Simulation summary

We ran DFT (PBE) on tetragonal WO3 (P4/ncc) and found that its unit-cell volume is 227.3 Å³ and its number of formula units Z is 4.
When Cd2ZnS2Se (P3m1) is calculated with Stillinger-Weber (force field), the unit-cell volume (6 atoms) is 144.9 Å³.